Computed values

HfTi2N3 (P-3m1) by DFT (r2SCAN) → density ρ 8.55 g/cm^3, energy relative to competing phases 37 meV per atom, E_coh per atom 6.91 eV atom⁻¹, DOS at the Fermi level 0.36 per eV per atom
Ni3Pt4 (R3) by DFT (r2SCAN) → density ρ 16.7 g/cm^3